kesterite ZnCu2GeTe4 was studied in PET-MAD-S 1.6 (machine-learned potential), where its cell volume (16 atoms) equals 436.3 Å³.